| compound | symmetry | theory | result |
|---|---|---|---|
| Ba3MgZn2Cu6 | C2/m | DFT-PBEsol | conventional cell volume 534.5 Å³; number of atoms in the cell 24 |
| CNbZr2 | Cmcm | PET-OMat-S (machine-learned potential) | conventional cell volume 267.9 Å³; number of formula units Z 4 |
| Br2I2Nb2O3 | C2 | r²SCAN+rVV10 | conventional cell volume 472.5 Å³; number of atoms in the cell 18 |
| B3 BeS | - | MS-PBEl | conventional cell volume (Z = 4) 116.7 Å³ |
| O14Sr5W3 | Cc | hybrid DFT (HSE06) | conventional cell volume 1265 Å³; number of atoms in the cell 88 |
| CdSSe2Zn2 | P3m1 | PET-OMat-S (machine-learned potential) | conventional cell volume (Z = 1) 146.7 Å³; volume per atom 24.45 Å³ |
| As6B3Ga2In | P3m1 | MS-B86bl | conventional cell volume 228.3 Å³; number of formula units Z 1 |
| Chevrel-phase Mo6NaSe8 | - | DFT (r2SCAN) | conventional cell volume (hexagonal axes, Z = 3) 964.4 Å³ |
| NaHgN3O6 | R3 | hybrid DFT (HSE06) | conventional cell volume (hexagonal axes) 494.7 Å³; number of atoms in the cell 33; volume per atom 14.99 Å³ |
| Cs2Se4TaTl | I-42m | MACE-MPA-0 (machine-learned potential) | conventional cell volume 607.6 Å³; number of atoms in the cell 16 |
| NiTa7 | I4/mmm | WC | conventional cell volume (Z = 2) 269.7 Å³ |
| AlInN3Sc | P3m1 | DFT-PBEsol | conventional cell volume 64.04 Å³; number of atoms in the cell 6; volume per atom 10.67 Å³ |
| OsBeSi | I4mm | r²SCAN+rVV10 | conventional cell volume 67.44 Å³; number of formula units Z 2 |
| AlIn6P6Sb | R3m | MACE-MPA-0 (machine-learned potential) | conventional cell volume (hexagonal axes) 1128 Å³; number of atoms in the cell 42 |
| LuO6SbSn | P312 | SevenNet-0 (machine-learned potential) | conventional cell volume (Z = 1) 116.9 Å³ |
| Cd3O7Ti2 | Cmc21 | r²SCAN+rVV10 | conventional cell volume 554.9 Å³; number of formula units Z 4 |
| BaBi2Ga | Cmcm | DFT (r2SCAN) | conventional cell volume (Z = 4) 558.6 Å³ |
| BaGa3SbO5 | P1 | DFT (r2SCAN) | conventional cell volume 1297 Å³; number of atoms in the cell 80; volume per atom 16.21 Å³ |
| AsInSeZn | R3m | DFT (r2SCAN) | conventional cell volume (hexagonal axes) 310.0 Å³; number of atoms in the cell 12; volume per atom 25.83 Å³ |
| CHf8N4 | R-3m | DFT (r2SCAN) | conventional cell volume (hexagonal axes, Z = 3) 562.0 Å³; volume per atom 14.41 Å³ |
| half-Heusler BiHfRh | - | DFT (r2SCAN) | conventional cell volume (12 atoms) 259.6 Å³ |
| PdTa2 | Fmmm | MS-PBEl | conventional cell volume 198.6 Å³; number of atoms in the cell 12; volume per atom 16.55 Å³ |
| F5InMg | Immm | DFT-PBEsol | conventional cell volume (14 atoms) 193.1 Å³ |
| CsNiS2 | R-3m | hybrid DFT (HSE06) | conventional cell volume (hexagonal axes, Z = 3) 267.8 Å³ |